{"compound": "tetragonal Sc5NiPd4", "space_group": "#123", "method": "r2SCAN", "remark": "metallic, and in good metals electrons carry most of the heat", "K/μ": 2.82, "longitudinal elastic wave velocity (v_l) [km s⁻¹]": 5.12, "shear sound velocity [km s⁻¹]": 2.51, "mean sound velocity v_m [km s⁻¹]": 2.82, "T_D [K]": 324, "amorphous limit of the lattice thermal conductivity [W/m-K]": 0.84}
{"compound": "tetragonal ScCo4Sn6", "space_group": "#121", "method": "r2SCAN", "remark": "metallic, and in good metals electrons carry most of the heat", "K/μ": 2.02, "longitudinal elastic wave velocity (v_l) [km s⁻¹]": 4.83, "shear sound velocity [km s⁻¹]": 2.64, "mean sound velocity v_m [km s⁻¹]": 2.94, "T_D [K]": 332, "amorphous limit of the lattice thermal conductivity [W/m-K]": 0.81}
{"compound": "Sc2Rh2Al", "space_group": "Immm", "method": "r2SCAN", "remark": "metallic, and in good metals electrons carry most of the heat", "K/μ": 3.41, "longitudinal elastic wave velocity (v_l) [km s⁻¹]": 5.49, "shear sound velocity [km s⁻¹]": 2.52, "mean sound velocity v_m [km s⁻¹]": 2.84, "T_D [K]": 326, "amorphous limit of the lattice thermal conductivity [W/m-K]": 0.87}
{"compound": "Tm6Zn23", "space_group": "Fm-3m", "method": "r2SCAN", "remark": "metallic, and in good metals electrons carry most of the heat", "K/μ": 1.78, "longitudinal elastic wave velocity (v_l) [km s⁻¹]": 4.24, "shear sound velocity [km s⁻¹]": 2.40, "mean sound velocity v_m [km s⁻¹]": 2.67, "T_D [K]": 312, "amorphous limit of the lattice thermal conductivity [W/m-K]": 0.77}
{"compound": "trigonal SrIn6Sn2", "space_group": "#164", "method": "r2SCAN", "remark": "metallic, and in good metals electrons carry most of the heat", "K/μ": 3.56, "longitudinal elastic wave velocity (v_l) [km s⁻¹]": 2.82, "shear sound velocity [km s⁻¹]": 1.28, "mean sound velocity v_m [km s⁻¹]": 1.44, "T_D [K]": 142, "amorphous limit of the lattice thermal conductivity [W/m-K]": 0.33}
{"compound": "MgVSi2O6", "space_group": "C2/c", "method": "r²SCAN+U", "K/μ": 1.84, "longitudinal elastic wave velocity (v_l) [km s⁻¹]": 8.10, "shear sound velocity [km s⁻¹]": 4.55, "mean sound velocity v_m [km s⁻¹]": 5.06, "T_D [K]": 679, "amorphous limit of the lattice thermal conductivity [W/m-K]": 1.9}
{"compound": "Ag5OF5", "space_group": "C2/m", "method": "r2SCAN", "K/μ": 9.55, "longitudinal elastic wave velocity (v_l) [km s⁻¹]": 3.39, "shear sound velocity [km s⁻¹]": 1.03, "mean sound velocity v_m [km s⁻¹]": 1.17, "T_D [K]": 141, "amorphous limit of the lattice thermal conductivity [W/m-K]": 0.50}
{"compound": "monoclinic NbV3Te8", "space_group": "#8", "method": "r²SCAN+rVV10", "remark": "metallic, and in good metals electrons carry most of the heat", "K/μ": 1.91, "longitudinal elastic wave velocity (v_l) [km s⁻¹]": 2.81, "shear sound velocity [km s⁻¹]": 1.56, "mean sound velocity v_m [km s⁻¹]": 1.74, "T_D [K]": 173, "amorphous limit of the lattice thermal conductivity [W/m-K]": 0.37}
{"compound": "Ca3Bi2", "space_group": "P-3m1", "method": "r²SCAN+rVV10", "K/μ": 2.26, "longitudinal elastic wave velocity (v_l) [km s⁻¹]": 3.03, "shear sound velocity [km s⁻¹]": 1.60, "mean sound velocity v_m [km s⁻¹]": 1.78, "T_D [K]": 162, "amorphous limit of the lattice thermal conductivity [W/m-K]": 0.32}
{"compound": "tetragonal ZrTi2In", "space_group": "#123", "method": "r2SCAN", "remark": "metallic, and in good metals electrons carry most of the heat", "K/μ": 3.18, "longitudinal elastic wave velocity (v_l) [km s⁻¹]": 4.66, "shear sound velocity [km s⁻¹]": 2.19, "mean sound velocity v_m [km s⁻¹]": 2.47, "T_D [K]": 272, "amorphous limit of the lattice thermal conductivity [W/m-K]": 0.69}
{"compound": "monoclinic HfTaNiSi2", "space_group": "#12", "method": "r2SCAN", "remark": "metallic, and in good metals electrons carry most of the heat", "K/μ": 1.84, "longitudinal elastic wave velocity (v_l) [km s⁻¹]": 5.70, "shear sound velocity [km s⁻¹]": 3.20, "mean sound velocity v_m [km s⁻¹]": 3.56, "T_D [K]": 433, "amorphous limit of the lattice thermal conductivity [W/m-K]": 1.1}
{"compound": "cubic Ba2PdZrO6", "space_group": "#225", "method": "r2SCAN", "K/μ": 1.67, "longitudinal elastic wave velocity (v_l) [km s⁻¹]": 6.57, "shear sound velocity [km s⁻¹]": 3.79, "mean sound velocity v_m [km s⁻¹]": 4.21, "T_D [K]": 524, "amorphous limit of the lattice thermal conductivity [W/m-K]": 1.4}